[r2SCAN] NbPdBa2O6 (Fm-3m, #225): V_zz(Ba) = -0.01 ×10²¹ V/m², V_zz(O) = 8.62 ×10²¹ V/m², η of the EFG at O = 0.00, absolute value of the nuclear quadrupole coupling constant of oxygen = 5.33 MHz, O NQR frequency ν_NQR (highest line) = 1.60 MHz
[r2SCAN] Rb2Cd2TeO6 (C2/m): V_zz(Rb) = -10.6 ×10²¹ V/m², η of the EFG at Rb = 0.37, absolute value of the nuclear quadrupole coupling constant of rubidium = 34.1 MHz, Rb NQR frequency ν_NQR (highest line) = 17.5 MHz, V_zz(Cd) = 8.98 ×10²¹ V/m², η of the EFG at Cd = 0.18